Calculated properties

## In2GaPSb2 in P3m1
MACE-MPA-0 (machine-learned potential) results
unit cell volume (6 atoms): 183.9 Å³
volume per atom: 30.66 Å³

## WNi4 in I4/m
PET-OMat-S (machine-learned potential) results
unit cell volume: 116.7 Å³
number of atoms in the cell: 10
volume per atom: 11.67 Å³